monoclinic Ce1 Pb1 Se4 Tl2 [P2/m]
functional: r2SCAN+rVV10 shifted to the HSE06 gap
calculated absorption onset relative to the band gap: 0.43 eV
photon energy at which the direct absorption coefficient reaches 10 μm⁻¹: 1.80 eV
optical absorption coefficient for vertical transitions at a wavelength of 589 nm: 8.0 per μm
ideal solar cell efficiency for a 0.5 μm thick absorber with direct absorption only: 15.9 %